Calculated properties

r²SCAN run on cubic BeCl2 (beryllium dichloride) (#217) finished: unit cell volume (Z = 36) = 7964 Å³
r²SCAN run on monoclinic ordered BaSrSn0.5Ge0.5S4 (#6) finished: volume of the conventional unit cell = 389.3 Å³, number of atoms in the cell = 14
r²SCAN+rVV10 run on NaCu2TaS4 (P-42m) finished: volume of the conventional unit cell (Z = 1) = 189.0 Å³, volume per atom = 23.63 Å³
r²SCAN+U run on NiFeF4 (Cmmm) finished: volume of the unit cell = 140.2 Å³, number of atoms in the cell = 12
r²SCAN run on tetragonal Mn2Pd7Sn3 (#139) finished: unit cell volume = 389.5 Å³, number of atoms in the cell = 24
BEEF-vdW run on orthorhombic Ti5Mo (#65) finished: unit-cell volume (Z = 2) = 202.9 Å³
r²SCAN run on tetragonal Zr2InGa2 (#127) finished: volume of the conventional unit cell = 193.5 Å³, number of atoms in the cell = 10
optB88-vdW run on titanium(IV) oxide-B finished: volume of the conventional unit cell (Z = 8) = 290.5 Å³
r²SCAN+U run on orthorhombic SrMg14VO16 (#47) finished: unit cell volume = 319.7 Å³, number of atoms in the cell = 32, volume per atom = 9.990 Å³
r²SCAN run on orthorhombic Pt2PdSi (#62) finished: cell volume = 235.7 Å³, number of formula units Z = 4, volume per atom = 14.73 Å³
vdW-DF3-opt2 run on tetragonal Au2CdSnS4 (#121) finished: cell volume V (Z = 2) = 388.0 Å³
GGA-PBEsol run on tetragonal Nb3Ga2 (#127) finished: unit cell volume (Z = 2) = 164.0 Å³
PBE+D3(BJ) run on Hf3V2S10 (P-3m1) finished: unit cell volume (15 atoms) = 293.8 Å³
r²SCAN+U run on Na4FeO2F3 (P3m1) finished: cell volume V (Z = 2) = 226.2 Å³
PBE+U run on triclinic BaCo2Ge2O8 (#1) finished: volume of the conventional unit cell (13 atoms) = 216.6 Å³, volume per atom = 16.66 Å³
OFR2 run on Ba2Ag2S2Se (C2/m) finished: conventional cell volume (Z = 2) = 384.3 Å³